DFT results

orthorhombic AuI [Cmcm] was studied in HSE06+D3, where its net moment per formula unit equals 0.00 μB.